Calculated properties

- Mo₃FeN₄ (#10), uniaxial strain ε = +3% along [010]: GGA-PBE maximum distance from N to its first-shell neighbors 2.191 Å, average transverse strain -0.788 %